First-principles data

With r²SCAN+rVV10, we obtain for monoclinic Au3Pt7Se20 (space group C2/m, #12) a unit-cell volume of 1241 Å³, a number of formula units Z of 2 and a volume per atom of 20.69 Å³.

Calculations on monoclinic Bi2Sn6AuAg (space group P2, #3) with PET-OMat-S (machine-learned potential) yield a volume of the unit cell of 274.5 Å³, a number of atoms in the cell of 10 and a volume per atom of 27.45 Å³.

With MACE-MPA-0 (machine-learned potential), we obtain for tetragonal ordered Cd0.4Zn0.6Te (space group I-4m2, #119) a unit-cell volume (20 atoms) of 649.6 Å³.

With MACE-MPA-0 (machine-learned potential), we obtain for orthorhombic platinum monogermanide a conventional cell volume (Z = 4) of 134.2 Å³.

Calculations on Cd2Hg2SeTe3 (space group P3m1) with PBEsol yield a conventional cell volume of 264.0 Å³, a number of atoms in the cell of 8 and a volume per atom of 32.99 Å³.

Calculations on hexagonal Sn2Ni3Ag3 (space group P-6m2, #187) with PBEsol yield a unit-cell volume of 122.3 Å³ and a number of formula units Z of 1.

With PET-OMat-S (machine-learned potential), we obtain for trigonal ordered Ga0.5Al0.5As (space group P3m1, #156) a conventional cell volume of 94.69 Å³ and a number of atoms in the cell of 4.

Calculations on cubic MgGd2Te4 (space group Fd-3m, #227) with r2SCAN yield a cell volume of 2011 Å³ and a number of formula units Z of 8.